DFT results

Task: estimate the r2SCAN+rVV10 result for LiZrON in #63.
Answer: bulk modulus 144 GPa

Task: estimate the MACE-MPA-0 (machine-learned potential) result for SrPd2Al in #59.
Answer: bulk modulus 47 GPa